Compound, Space group, System, Method, Remark, Result
triclinic C₁₁H₁₂O₅N₂, P1, -, r2SCAN+rVV10 shifted to the HSE06 gap, -, refractive index at 589 nm (at 39° from b) 1.60; refractive index at 589 nm (at 31° from a) 1.82; refractive index at 589 nm (at 24° from c) 1.87
trigonal Al₂Nb₆O₁₁, P3̄m1, -, HSE06, -, calculated band gap 1.74 eV
orthorhombic PdPtAuTe₄, Imma, -, r2SCAN+rVV10, -, interband ε2 (0.5 eV) 45; interband ε2 (0.75 eV) 42; interband ε2 (1 eV) 33; interband ε2 (1.25 eV) 22; interband ε2 (1.5 eV) 20; interband ε2 (2 eV) 15
Ba2ZnSi2O7, C2/c, Al on Si's site, r2SCAN with HSE06 band edges, further charges may be stable, zero phonon line (electron capture at charge 0) 4.32 eV; relaxation energy (electron capture at charge 0) 1.12 eV; mean phonon energy (electron capture at charge 0) 56 meV; lower bound on the Huang Rhys factor (electron capture at charge 0) 20.0; classical barrier to nonradiative capture (electron capture at charge 0) 2.29 eV; emission peak if radiative (electron capture at charge 0) 3.20 eV
monoclinic K₃La₂CeO₆, C2/m, -, r2SCAN+U, -, other spins edge below the valence band top 2.95 eV; other spins edge above the conduction band bottom 0.06 eV
Re4Si7, Cm, holes, r2SCAN + SOC, "The undoped crystal's own electrons and holes change the coefficient by 10 μV/K or more up to 10¹⁹ per cm³ at 300 K, up to 10²⁰ at 600 K and up to 10²⁰ at 900 K, and the second set's often at heavier doping and lower temperature too. Those values, of which some even have their sign reversed, hang on the overlap, and on giving electrons and holes the same relaxation time. HSE06 gives these bands a gap of 0.25 eV", Seebeck coefficient at 300 K (doping 1e+18 per cm³) 28 μV/K; Seebeck coefficient at 300 K (doping 1e+19 per cm³) 48 μV/K; Seebeck coefficient at 300 K (doping 1e+20 per cm³) 86 μV/K; Seebeck coefficient at 300 K (doping 1e+21 per cm³) 26 μV/K
tetragonal Sr₂NiCu₃Sb₄, P4̄m2, -, r2SCAN, -, mean interband ε2 from 800 to 2500 nm 27
Sr2CuNSe, P4/mmm, -, r2SCAN + SOC, -, valence spin splitting 0.00 meV; valence spin splitting coefficient α 0.00 eV Å; conduction spin splitting 0.00 meV; conduction spin splitting coefficient α 0.00 eV Å
BaSnS3, Pnma, -, r2SCAN+rVV10, -, energy of formation -1.37 eV/atom
hexagonal zirconium disulphide, P6₃mc, -, r2SCAN+rVV10 and r2SCAN, -, hole Frohlich coupling 1.72; hole polaron binding 70 meV; hole polaron mass 1.4 m_e; mean longitudinal polar phonon 39 meV
tetragonal Sc₂VO₄(AsO₄), I4̄m2, -, r2SCAN, signs depend on the cell's orientation, Pockels coefficient (r13) -2.47 pm/V; Pockels coefficient (r51) 0.31 pm/V
rhombohedral silver(I) hexafluorophosphate, R3̄m, -, r2SCAN+rVV10 shifted to the HSE06 gap, -, refractive index at 589 nm (across c) 1.49; refractive index at 589 nm (along c) 1.50
orthorhombic Ce₂CoCuGe₄, Amm2, -, r2SCAN+rVV10, -, largest atomic moment 0.92 μB; magnetisation 0.00 T; size of the spin polarisation at Fermi level 0.00 %; lead of parallel spins over the best other order -47 meV per magnetic atom
rhombohedral LaMg₃Ni₈, R3m, -, r2SCAN, -, energy of formation -0.19 eV/atom
TlWSbO6, Ima2, -, r2SCAN, -, "electrons per atom (filled shells, Sb 5s) 0.6; band centre from the valence band top (filled shells, Sb 5s) -8.14 eV; electrons per atom (filled shells, Sb 5p) 1.0; band centre from the valence band top (filled shells, Sb 5p) -4.81 eV; electrons per atom (filled shells, O 2p) 4.9; band centre from the valence band top (filled shells, O 2p) -2.31 eV"
monoclinic Y₃Cu₂Ga₄, C2/m, -, r2SCAN, -, field gradient Vzz (Cu) 6.06 ×10²¹ V/m²; field gradient's asymmetry (Cu) 0.13; quadrupole coupling size (Cu) 32.2 MHz; highest NQR line (Cu) 16.2 MHz
orthorhombic Ba₂UTiTe₇, Pnma, -, HSE06, -, calculated band gap 0.00 eV
rhombohedral Sr₃GeN₃, R3̄, conduction-band electrons, r2SCAN + SOC, "The undoped crystal's own electrons and holes change the coefficient by 10 μV/K or more up to 10¹⁹ per cm³ at 600 K and up to 10²⁰ at 900 K, and the second set's often at heavier doping and lower temperature too. Those values hang on the gap, and on giving electrons and holes the same relaxation time. r2SCAN usually makes a gap too narrow. HSE06 gives these bands a gap of 0.79 eV", Seebeck coefficient at 300 K (doping 1e+18 per cm³) -494 μV/K; Seebeck coefficient at 300 K (doping 1e+19 per cm³) -299 μV/K; Seebeck coefficient at 300 K (doping 1e+20 per cm³) -122 μV/K; Seebeck coefficient at 300 K (doping 1e+21 per cm³) -27 μV/K
trigonal ordered Hg₀.₅Zn₀.₅Te, P3m1, -, HSE06, doubtful: it includes the strain energy of another functional's geometry, energy of formation -0.41 eV/atom
orthorhombic Ba₃Rh₃In₂, Pnma, -, r2SCAN, -, calculated band gap 0.00 eV
tetragonal DyMo₄Fe₈, I4/mmm, (211) facet, r2SCAN, -, surface energy 2.54 J/m2
Al2TiBr8, Pnnm, -, r2SCAN+U+rVV10, -, rms displacement along one axis at 0 K (Al) 0.056 Å; rms displacement along one axis at 0 K (Ti) 0.053 Å; rms displacement along one axis at 0 K (Br) 0.055 Å
monoclinic Sr₆Te₂SeI₆, C2/m, -, rev-vdW-DF2, -, energy of formation -1.97 eV/atom
SrDyF5, C2/c, -, r2SCAN, 4f levels left out, energy above hull 17 meV/atom; density 6.05 g/cm³